Simulation summary

Calculations on AgVF7 (Imma) (double counting: following, bands: pbesol, kelvin: 600) with PBEsol+DMFT at 600 K, paramagnetic yield a largest long-lived local moment along one axis in paramagnetic DMFT of 0.84 Bohr magnetons and a largest unscreened (instantaneous) local moment along one axis within DMFT of 0.94 Bohr magnetons.
Calculations on YOs2 (Fd-3m) with PET-OMat-S (machine-learned potential) yield a volume per atom of 18.2 Å3/atom.